Simulation summary

At the PW91 level, Al4Cu2Ni3Pt in P3m1, No. 156 shows a volume of the conventional unit cell of 141.5 Å³ and a number of formula units Z of 1. According to r2SCAN, AlCuPt2 in I4/mmm, No. 139 has a volume of the conventional unit cell of 110.1 Å³ and a number of formula units Z of 2. According to PBEsol, La6NbO12 in R-3 has a unit cell volume (hexagonal axes) of 893.2 Å³ and a number of atoms in the cell of 57. According to PET-MAD-S 1.6+D3(BJ) (machine-learned potential), wurtzite HgSe has a cell volume V (Z = 2) of 117.2 Å³ and a volume per atom of 29.29 Å³. According to LDA, AlGa2InSb4 in Pmm2, No. 25 has a cell volume V of 237.8 Å³ and a number of atoms in the cell of 8. At the PET-MAD-S 1.6 (machine-learned potential) level, KO3Ta in Pm-3m, No. 221 shows a cell volume V (5 atoms) of 63.71 Å³. At the PBEsol level, AgAlSSe in I2_12_12_1, No. 24 shows a unit-cell volume of 357.0 Å³, a number of formula units Z of 4 and a volume per atom of 22.31 Å³. According to r2SCAN+rVV10, Ba5Bi2Te2 in Cmcm has a volume of the unit cell (Z = 4) of 1531 Å³.